Computed values

We ran r²SCANh on La12Ag3InGe4S28 (P3) and found that its net moment per formula unit is 0.00 μB.
When CuCoPd2As2 (P-4m2) is calculated with r²SCAN+rVV10 (remark: another spin order may be lower), the net magnetic moment is 1.00 μB per formula unit.